Computed values

Formula; Symmetry; Theory; Bulk modulus B_0 [GPa]
NbCo2Ni; P4/mmm; r2SCAN; 234
C15 Pt2Sr; -; r2SCAN; 131
Ti6CO2; P-31m; r2SCAN; 196
Ag5In; R32; r2SCAN; 98
WVHf; Imma; r2SCAN; 195
OsScCa2O6; P21/c; r2SCAN; 172
Fe12Si2O23H2; C2; r2SCAN+U+rVV10; 107
ordered Ba0.5Ca0.5Ag2GeS4; P222; PET-OMAD-S (machine-learned potential); 47
Pd6Mg5Y; P2/m; r2SCAN; 99
Ge2S3; Pnma; r2SCAN+rVV10; 30
Cd2Zn2SeTe3; R3m; Stillinger-Weber (force field); 50
Ga2VO4(AsO4); P3221; r2SCAN+rVV10; 30
CuRbO2; Cmcm; r2SCAN+U+rVV10; 40
Al2ScY3N6; C2/m; MACE-MPA-0 (machine-learned potential); 150
Al3BC; P63/mmc; r2SCAN; 153
SrZnAsO5H; P212121; r2SCAN; 77